DFT results

Formula & Symmetry & Method & Remark & Result \\
\hline
KSrHg2Sb2 & P-3m1 & r2SCAN meta-GGA & - & cell volume V 196.9 Å³; number of formula units Z 1 \\
hafnium zirconium tin selenide HfZrSnSe$_6$ & No. 156 & PBE+D3(BJ) & - & cell volume V (9 atoms) 223.2 Å³; volume per atom 24.79 Å³ \\
CrTiHfN3 & Imm2 & HSE06 hybrid DFT & - & cell volume V (Z = 2) 121.8 Å³; volume per atom 10.15 Å³ \\
YPb3 & Pm-3m & GGA-PBEsol & - & cell volume V 111.0 Å³; number of atoms in the cell 4; volume per atom 27.74 Å³ \\
copper silicide Cu$_4$Si & No. 87 & PET-OMat-S (machine-learned potential) & - & cell volume V 119.0 Å³; number of formula units Z 2 \\
BaSr$_3$Sb$_2$O & No. 107 & r2SCAN meta-GGA & - & cell volume V (14 atoms) 449.7 Å³ \\
intermetallic TaCu$_2$Al & No. 123 & r²SCAN+rVV10 & - & cell volume V (Z = 1) 54.49 Å³ \\
lead neptunium oxide Pb$_2$NpO$_5$ & No. 71 & r2SCAN meta-GGA & - & cell volume V (Z = 2) 262.1 Å³; volume per atom 16.38 Å³ \\
ordered Sn$_{0.1}$Si$_{0.4}$Ge$_{0.5}$ & No. 119 & GFN1-xTB (tight binding) & - & cell volume V (20 atoms) 479.6 Å³ \\
chromium uranium oxide Cr$_2$UO$_6$ & No. 162 & r²SCAN+rVV10 & - & cell volume V (Z = 1) 99.09 Å³ \\
intermetallic ZrGa & No. 63 & PET-OMat-S (machine-learned potential) & - & cell volume V (Z = 4) 155.8 Å³ \\
H$_3$S$_2$ & No. 1 & rev-vdW-DF2 & - & cell volume V 148.1 Å³; number of atoms in the cell 10; volume per atom 14.81 Å³ \\
Y$_6$Ge$_2$AsTe$_3$ & No. 12 & r²SCAN+rVV10 & - & cell volume V 651.4 Å³; number of formula units Z 2; volume per atom 27.14 Å³ \\
intermetallic Ta$_3$Mo & No. 225 & EAM (force field) & - & cell volume V 276.5 Å³; number of formula units Z 4; volume per atom 17.28 Å³ \\
yttrium carbide YC$_2$ & No. 65 & HSE06 hybrid DFT & doubtful: the cells may differ in a second way, such as a distortion that only some of them made, so their differences needn't come from the stated change & cell volume V 65.08 Å³; number of atoms in the cell 6 \\
VMoF6 & P4/mmm & PET-OMat-S (machine-learned potential) & - & cell volume V (Z = 1) 134.7 Å³ \\